When monoclinic NaLi3V4O12 (#5) is calculated with r2SCAN meta-GGA, the unit cell volume is 492.4 Å³, the number of formula units Z is 2 and the volume per atom is 12.31 Å³.
When monoclinic RbK3Zn2Se4 (#8) is calculated with DFT (PBEsol), the unit cell volume (20 atoms) is 588.6 Å³.
When L10 PdAu (P4/mmm) is calculated with r2SCAN meta-GGA, the cell volume (2 atoms) is 32.45 Å³.
When monoclinic Ag2CoSn (#6) is calculated with DFT (PBEsol), the cell volume V is 131.1 Å³ and the number of formula units Z is 2.
We ran rev-vdW-DF2 on α-germanium monosulfide and found that its volume of the conventional unit cell is 166.6 Å³ and its number of atoms in the cell is 8.
When GeBiTe2Se (C2) is calculated with DFT-LDA, the conventional cell volume is 602.8 Å³ and the number of atoms in the cell is 20.
When B11 ZrAg is calculated with LAK, the unit cell volume is 85.62 Å³ and the number of atoms in the cell is 4.
We ran r2SCAN meta-GGA on tetragonal TbCo2B2 (#139) (remark: not the ground state) and found that its unit cell volume is 116.5 Å³ and its number of formula units Z is 2.
We ran DFT (PBEsol) on tetragonal LaGe2TaO8 (#82) and found that its unit cell volume (24 atoms) is 269.1 Å³.
When zinc-blende BP (F-43m) is calculated with DFT-LDA, the conventional cell volume (Z = 4) is 92.24 Å³.
When monoclinic La3BiO3 (#12) is calculated with HISS, the unit-cell volume is 625.9 Å³ and the number of atoms in the cell is 28.
When tetragonal WPdNi2Ge2 (#99) is calculated with HISS, the unit-cell volume is 79.60 Å³ and the number of atoms in the cell is 6.